| Formula | Space group | Case | Method | Remark | Result |
|---|---|---|---|---|---|
| CuNiO2 | C2/m | temperature: 300 | r²SCAN+U | without scattering by spins | lattice thermal conductivity in its best direction at 300 K by the Boltzmann equation in r2SCAN+U 34.17 W/(m K); mean lattice thermal conductivity with one isotope of each element at 300 K by the Boltzmann equation in r2SCAN+U 30.45 W/(m K); lattice thermal conductivity along a at 300 K by the Boltzmann equation in r2SCAN+U 24.83 W/(m K); lattice thermal conductivity along b at 300 K by the Boltzmann equation in r2SCAN+U 34.17 W/(m K); lattice thermal conductivity along c at 300 K by the Boltzmann equation in r2SCAN+U 25.05 W/(m K) |
| Cu3Ta7O19 | P-1 | temperature: 300 | r²SCAN+U | - | lattice thermal conductivity in its best direction at 300 K by the Boltzmann equation in r2SCAN+U 2.82 W/(m K); mean lattice thermal conductivity with one isotope of each element at 300 K by the Boltzmann equation in r2SCAN+U 2.51 W/(m K); share of the heat-carrying phonons' scattering that is by four-phonon collisions at 300 K by the Boltzmann equation in r2SCAN+U 10.0 %; free path beyond which half of the heat is carried at 300 K by the Boltzmann equation in r2SCAN+U 3.7 nm; lattice thermal conductivity along a at 300 K by the Boltzmann equation in r2SCAN+U 2.18 W/(m K); lattice thermal conductivity along b at 300 K by the Boltzmann equation in r2SCAN+U 2.49 W/(m K) |
| CuPtO2 (copper platinum oxide) | Pmna, #53 | temperature: 300 | r²SCAN+U | without scattering by spins | lattice thermal conductivity in its best direction at 300 K by the Boltzmann equation in r2SCAN+U 57.11 W/(m K); mean lattice thermal conductivity with one isotope of each element at 300 K by the Boltzmann equation in r2SCAN+U 52.52 W/(m K); lattice thermal conductivity along a at 300 K by the Boltzmann equation in r2SCAN+U 57.11 W/(m K); lattice thermal conductivity along b at 300 K by the Boltzmann equation in r2SCAN+U 41.90 W/(m K); lattice thermal conductivity along c at 300 K by the Boltzmann equation in r2SCAN+U 55.05 W/(m K) |